{"formula": "orthorhombic NbNaS3", "sg": "Amm2", "xc": "PET-OMAD-S (machine-learned potential)", "lowest optical phonon at the zone centre (negative if imaginary) [cm⁻¹]": -49.03}
{"formula": "trigonal AlSiP", "sg": "P3m1", "case": "-1.5% uniaxial deformation along [0001]", "xc": "DD-PBE0", "calculated band gap [eV]": 1.52}
{"formula": "monoclinic InCdLiS3", "sg": "Cm", "xc": "HSE06+D3", "formation energy [eV/atom]": -0.86}
{"formula": "Cu3PSe2S2", "sg": "Pmn21", "case": "at 300 K", "xc": "r2SCAN", "median free path (heat carriers) [nm]": 95, "median speed (heat carriers) [km/s]": 2.4, "median lifetime (heat carriers) [ps]": 25}
{"formula": "RbKZn2P2", "sg": "P-3m1", "case": "(11-20) surface, 8.1 Å film", "xc": "HSE06", "calculated band gap [eV]": 2.00}
{"formula": "Y6NiI10", "sg": "P-1", "xc": "r2SCAN+rVV10", "energy above hull [meV/atom]": 0.0, "cohesive energy [eV/atom]": 4.08, "density [g/cm³]": 5.02, "formation energy with spin-orbit coupling [eV/atom]": -1.391}
{"formula": "orthorhombic lutetium chromite", "xc": "r2SCAN+U", "rms displacement at 298 K (Lu, a) [Å]": 0.056, "rms displacement at 298 K (Lu, b) [Å]": 0.067, "rms displacement at 298 K (Lu, c) [Å]": 0.063, "rms displacement at 298 K (Cr, a) [Å]": 0.052, "rms displacement at 298 K (Cr, b) [Å]": 0.052, "rms displacement at 298 K (Cr, c) [Å]": 0.053}
{"formula": "monoclinic Mg2Ba3Sb4", "sg": "C2/m", "case": "temperature: 600 K", "xc": "r2SCAN+rVV10", "frequency below which heat is carried (50%) [cm-1]": 41, "frequency below which heat is carried (90%) [cm-1]": 81}
{"formula": "hexagonal TlRuLa3", "sg": "P63/m", "xc": "r2SCAN", "shear modulus [GPa]": 20, "Young's modulus [GPa]": 51}
{"formula": "Sb2S3(100) (Pnma)/La2O3(110) (Ia-3) junction", "xc": "r2SCAN+rVV10", "work of separation [J/m²]": 0.65, "shortest distance across [Å]": 1.99, "interface dipole [eV]": 1.71}
{"formula": "37.7Al2O3·29ZnO·26.1SiO2·7.2La2O3 glass", "xc": "r2SCAN with HSE06's shift", "remark": "a learned potential made the glass", "refractive index at 633 nm": 1.724}
{"formula": "TbHg(110) (Pm-3m)/AlSb(110) (F-43m) interface", "xc": "r2SCAN+rVV10 with HSE06 band edges", "remark": "this method failed a lab check: a barrier's change between two metals on one substrate; 4f levels left out", "electron barrier [eV]": 0.77, "hole barrier [eV]": 0.78}